First-principles data

At the r²SCAN level, ScMg2Sn2 in Cmcm shows a calculated electronic band gap Eg with SOC included of 0.00 eV. According to r²SCAN, beta-Si₃N₄ in P6₃/m has a specific heat capacity at 300 K of 0.656 J/(g K). According to r2SCAN+rVV10, Cs₄Cu₂BiAs (cesium copper bismuth arsenide) in Amm2 has an electric field gradient Vzz at Cu of -8.16 ×10²¹ V/m², an electric field gradient asymmetry η at the copper nucleus of 0.17, an unsigned quadrupole coupling constant (QCC) of Cu of 43.4 MHz, a highest pure quadrupole resonance frequency of copper of 21.8 MHz, an electric field gradient Vzz at Bi of -9.98 ×10²¹ V/m² and an electric field gradient asymmetry η at the bismuth nucleus of 0.48. According to r2SCAN+rVV10, Fr2 La6 N2 Te7 in C2/m has an electric field gradient Vzz at Fr of 12.1 ×10²¹ V/m², an electric field gradient asymmetry η at the francium nucleus of 0.85, an electric field gradient Vzz at N of -1.64 ×10²¹ V/m², an electric field gradient asymmetry η at the nitrogen nucleus of 0.69, an unsigned quadrupole coupling constant (QCC) of N of 0.809 MHz and a highest pure quadrupole resonance frequency of nitrogen of 0.746 MHz. According to r2SCAN+rVV10, NaBr₁₁ (sodium bromide) in P-1 has an electric field gradient Vzz at Na of -0.27 ×10²¹ V/m², an electric field gradient asymmetry η at the sodium nucleus of 0.37, an unsigned quadrupole coupling constant (QCC) of Na of 0.690 MHz and a highest pure quadrupole resonance frequency of sodium of 0.353 MHz. According to r2SCAN+rVV10, In2 Se2 Te1 in C2/m (at T = 300 K) has a median phonon mean free path for heat conduction of 11 nm, a median speed of heat-carrying phonons of 1.5 km/s and a median heat-carrier lifetime of 6.1 ps. According to r2SCAN+U, CaCrB3O7 in Cmme has a B–O nearest-neighbor distance of 1.39 Å, a Cr–O nearest-neighbor distance of 1.93 Å and a Ca–O nearest-neighbor distance of 2.45 Å. According to the study of doping limits (r2SCAN, against HSE06's band edges), CuMg2InS4 in I-42m has an n-type Fermi-level limit below EC of 0.40 eV and an EF − EV at the p-type doping limit of 0.81 eV. At the PBEsol level, Al-site Pb in Cu₉GaAl₂ intermetallic in P4/mmm (1-in-8 replacement) shows a mean density of states in a window of roughly ±0.4 eV centred on EF of 0.291 states/eV per atom. At the r²SCAN level, Mg₄HfPt₅ intermetallic in P4/mmm shows an optical dielectric constant (real part, 633 nm) of -12 and an optical dielectric constant (imaginary part, 633 nm) of 11. According to r2SCAN+rVV10 with HSE06 band edges, Pb-site Tm in Br1 I1 Pb1 in Pnma (at the chemical potential limit most favorable to the defect) (remark: further charges may be stable) has a formation energy at the VBM for charge state +1 of -1.04 eV and a formation energy at the VBM for charge state -1 of 4.65 eV. At the r²SCAN level, O2 Si1 in C222₁ shows an elastic modulus c44 of 34.7 GPa, an elastic modulus c55 of 26.6 GPa and an elastic modulus c66 of 16.0 GPa. At the r2SCAN+U level, Ni6OF11 in Amm2 shows an a-axis electron effective mass of 4.4 m0 and an electron effective mass along b of 7.4 m0. According to r2SCAN+rVV10, a (1 3 0)-oriented surface of Mg₄ZnO₅ (magnesium zinc oxide) in I4/m has a surface IP of 4.95 eV. According to HSE06, K₂PtF₈ (potassium platinum fluoride) in C2/m has a maximum magnitude of the atomic-sphere moment μ(F) of 0.48 Bohr magnetons and a maximum magnitude of the atomic-sphere moment μ(Pt) of 0.44 Bohr magnetons. According to PBEsol, alpha-quartz GeO₂ (+0.75% uniaxial deformation along [1-100]) has a me* of 0.40 m0.